Calculated properties

[r2SCAN] Zr4NiSi (I422) (remark: metallic, and in good metals electrons carry most of the heat): electronic thermal conductivity LσT at room temperature (Wiedemann–Franz) = 7.4 W/mK, ratio of bulk modulus to shear modulus = 3.61, longitudinal wave velocity = 5.04 km/s, speed of sound (transverse waves) = 2.27 km/s, average acoustic velocity = 2.55 km/s, Debye characteristic temperature = 285 K, minimum phonon thermal conductivity = 0.75 W/mK
[MACE-MPA-0+D3(BJ) (machine-learned potential)] MgBeZnSe3 (#156), applied [1-100]–[0001] shear of +3.6%: total energy per atom referenced to zero strain = 1.431 meV/atom, shearing stress = 0.560 GPa